Calculated properties

r²SCAN predicts that MgIn8Ga2 (Cmmm) has a spectral width of the hyperbolic regime of 0.00 eV and an absorptive part ε2 of the interband dielectric function averaged from 800 to 2500 nm of 92. r²SCAN predicts that Al2GaMg2 (Cmmm) has a spectral width of the hyperbolic regime of 0.00 eV and an absorptive part ε2 of the interband dielectric function averaged from 800 to 2500 nm of 52. r2SCAN+rVV10 predicts that IrLa4PTe2 (P2/m) has a spectral width of the hyperbolic regime of 0.10 eV and an absorptive part ε2 of the interband dielectric function averaged from 800 to 2500 nm of 5.9. r2SCAN+rVV10 gives PSb3Se2Y6 (C2/m) a spectral width of the hyperbolic regime of 0.00 eV and an absorptive part ε2 of the interband dielectric function averaged from 800 to 2500 nm of 3.4. r²SCAN predicts that Mg13Sc3 (Amm2) has a spectral width of the hyperbolic regime of 0.00 eV and an absorptive part ε2 of the interband dielectric function averaged from 800 to 2500 nm of 57. r²SCAN predicts that Al4Au3IrY2 (P-4m2) has a spectral width of the hyperbolic regime of 0.00 eV and an absorptive part ε2 of the interband dielectric function averaged from 800 to 2500 nm of 37. r²SCAN gives Ag3GaIn2 (Cmcm) a spectral width of the hyperbolic regime of 0.00 eV and an absorptive part ε2 of the interband dielectric function averaged from 800 to 2500 nm of 40. r²SCAN predicts that Ag3Mg9Y (C2/m) has a spectral width of the hyperbolic regime of 0.00 eV and an absorptive part ε2 of the interband dielectric function averaged from 800 to 2500 nm of 43. r²SCAN gives Ca6Ag5Bi (Immm) a spectral width of the hyperbolic regime of 0.00 eV and an absorptive part ε2 of the interband dielectric function averaged from 800 to 2500 nm of 27. r²SCAN predicts that NbSnTa14 (Cmmm) has a spectral width of the hyperbolic regime of 0.00 eV and an absorptive part ε2 of the interband dielectric function averaged from 800 to 2500 nm of 44. r²SCAN predicts that Ni2CuZn5 (I4/mmm) has a spectral width of the hyperbolic regime of 0.00 eV and an absorptive part ε2 of the interband dielectric function averaged from 800 to 2500 nm of 12. r²SCAN predicts that CoFeY (Imma) has a spectral width of the hyperbolic regime of 0.00 eV and an absorptive part ε2 of the interband dielectric function averaged from 800 to 2500 nm of 37. r2SCAN+rVV10 predicts that AgBaSe4Te2 (I-42m) has a spectral width of the hyperbolic regime of 0.60 eV and an absorptive part ε2 of the interband dielectric function averaged from 800 to 2500 nm of 22. r²SCAN predicts that Y3Ag3Zn8 (Immm) has a spectral width of the hyperbolic regime of 0.00 eV and an absorptive part ε2 of the interband dielectric function averaged from 800 to 2500 nm of 51. r²SCAN predicts that GaNi2Y2 (C2/c) has a spectral width of the hyperbolic regime of 0.00 eV and an absorptive part ε2 of the interband dielectric function averaged from 800 to 2500 nm of 42. r²SCAN gives ordered Ta0.5Nb0.5VNi (Amm2) a spectral width of the hyperbolic regime of 0.00 eV and an absorptive part ε2 of the interband dielectric function averaged from 800 to 2500 nm of 65.